Simulation summary

[perturbation theory (r2SCAN)] SrZrN2 [R-3m]: ε_inf specified in the AMSET settings = 9.1
[perturbation theory (r2SCAN)] HgZn3S4 [Pmn21]: ε_inf specified in the AMSET settings = 6.0